CaMgO2 [Pmmn] | r2SCAN + spin-orbit coupling | valence-band spin splitting Δv 0.00 meV | linear-in-k valence-band spin-splitting parameter 0.00 eV Å | conduction-band spin splitting 0.00 meV | linear spin-splitting coefficient of the conduction band 0.00 eV Å
Be7C2N2 [#115] | r²SCAN | bulk modulus K 202 GPa
DyRu2Si2 [#139] | r²SCAN | energy below which phonons contribute half of the electrical resistivity at 77 K 13 meV
Mo2AsS2 [#11] | r²SCAN | D_calc 6.37 g/cm^3 | energy relative to competing phases 42 meV atom⁻¹ | cohesive energy (E_coh) 4.68 eV/atom | electronic DOS g(EF) 0.32 per eV per atom